First-principles data

PBEsol+DMFT run on Ca2RuIrGaSi (space group Pmm2), [010], [100] shear strain component = +6.75% finished: electronic heat capacity coefficient γ = 4.056 mJ/(mol K²)
r2SCAN meta-GGA run on Mg6ZnAl2 (space group P-62m) finished: energy above hull = 23 meV/atom, cohesive energy = 2.12 eV/atom, states at Fermi level = 0.45 per eV per atom, unenhanced Sommerfeld coefficient = 9.54 mJ/(mol K²), density = 2.46 g/cm³